{"formula": "AlFe8", "sg": "I4/mmm", "xc": "phonons alone in PBEsol, with the spins held in order, at 300 K", "phonon-limited electron mean free path at 300 K [nm]": 6.7, "phonon contribution to the electrical resistivity at 300 K [μΩ·cm]": 19.50}